Calculated properties

Calculations on rubidium potassium thorium bromide (RbKThBr₆) (P-31c, trigonal) with HSE yield a calculated smallest direct band-gap energy E_g,dir of 5.72 eV, a bandgap calculated with spin–orbit coupling (SOC) of 5.59 eV and a calculated lowest direct bandgap including spin-orbit interaction of 5.60 eV. Calculations on K₂Mn₃(HPO₃)₄ (R-3m, rhombohedral) with HSE yield a calculated smallest direct band-gap energy E_g,dir of 5.85 eV. Calculations on Fe₃Se₄S₂ (Pm, monoclinic) with HSE yield a calculated smallest direct band-gap energy E_g,dir of 1.53 eV and a bandgap calculated with spin–orbit coupling (SOC) of 1.52 eV. Calculations on gold indium selenide (AuInSe₂) (R-3m, rhombohedral) with HSE yield a calculated smallest direct band-gap energy E_g,dir of 1.04 eV and a bandgap calculated with spin–orbit coupling (SOC) of 0.80 eV. Calculations on tin vanadium oxide (SnV₃O₉) (Cc, monoclinic) with HSE yield a calculated smallest direct band-gap energy E_g,dir of 1.89 eV and a bandgap calculated with spin–orbit coupling (SOC) of 1.79 eV. With r2SCAN+rVV10, we obtain for Tl5PS4Cl2 (Amm2) a calculated smallest direct band-gap energy E_g,dir of 1.67 eV and a bandgap calculated with spin–orbit coupling (SOC) of 1.46 eV. Calculations on barium copper vanadium sulfide (BaCuVS₃) (Cmcm, orthorhombic) with HSE yield a calculated smallest direct band-gap energy E_g,dir of 0.97 eV. Calculations on TeBr₂ (P1, triclinic) with rev-vdW-DF2 yield a calculated smallest direct band-gap energy E_g,dir of 1.30 eV. With HSE, we obtain for Li8OBr3Cl3 (R-3m) a calculated smallest direct band-gap energy E_g,dir of 5.55 eV, a bandgap calculated with spin–orbit coupling (SOC) of 5.40 eV and a calculated lowest direct bandgap including spin-orbit interaction of 5.40 eV. With HSE, we obtain for cesium thallium indium bromide (Cs₂Tl₃InBr₆) (C2/m, monoclinic) a calculated smallest direct band-gap energy E_g,dir of 3.15 eV, a bandgap calculated with spin–orbit coupling (SOC) of 2.99 eV and a calculated lowest direct bandgap including spin-orbit interaction of 3.01 eV. With HSE, we obtain for C9H21O4P (P63) a calculated smallest direct band-gap energy E_g,dir of 7.32 eV and a bandgap calculated with spin–orbit coupling (SOC) of 7.17 eV. With HSE, we obtain for AgB₁₂H₁₂ (P-1, triclinic) a calculated smallest direct band-gap energy E_g,dir of 1.07 eV. With HSE, we obtain for barium iridium oxide (Ba₂Ir₃O₁₀) (C2/m, monoclinic) a calculated smallest direct band-gap energy E_g,dir of 0.67 eV. Calculations on RuGa₂ intermetallic (Fddd, orthorhombic) with B3LYP yield a calculated smallest direct band-gap energy E_g,dir of 1.50 eV. Calculations on potassium uranium chloride (K₂UCl₆) (P-1, triclinic) with HSE yield a calculated smallest direct band-gap energy E_g,dir of 3.25 eV. With HSE, we obtain for sodium vanadium fluoride (Na₆VF₁₂) (P-1, triclinic) a calculated smallest direct band-gap energy E_g,dir of 2.48 eV.